First-principles data

According to r²SCAN, the La₀.₇Lu₀.₃O₁.₀₉N₀.₂₇/GaN interface (remark: a learned potential made the glass) has an insulator density of 6.751 g/cm³ and an insulator's optical permittivity of 4.531.

At the r²SCAN level, the P₀.₇Mg₀.₃O₂.₀₅/Si interface (remark: a learned potential made the glass; this method failed its lab check) shows an insulator density of 2.057 g/cm³ and an insulator's optical permittivity of 2.020.

According to r²SCAN, the Zr₀.₉Si₀.₁O₁.₂₂N₀.₅₂/4H-SiC interface (remark: a learned potential made the glass) has an insulator density of 5.112 g/cm³ and an insulator's optical permittivity of 5.247.

According to r²SCAN, the Hf₀.₆Sc₀.₄O₁.₃₁N₀.₃₃/GaN interface (remark: a learned potential made the glass) has an insulator density of 7.274 g/cm³ and an insulator's optical permittivity of 4.749.

According to r²SCAN, the HfO₂/WSe₂ monolayer interface (remark: a learned potential made the glass; this method failed its lab check) has an insulator density of 8.912 g/cm³ and an insulator's optical permittivity of 4.128.

According to r²SCAN, amorphous Al0.5Sn0.5O1.5N0.17 on 4H-SiC (remark: a learned potential made the glass) has an insulator density of 4.796 g/cm³.

According to r²SCAN, the Ga₀.₉Sc₀.₁O₁.₅/4H-SiC interface (remark: a learned potential made the glass) has an insulator density of 4.796 g/cm³ and an insulator's optical permittivity of 3.409.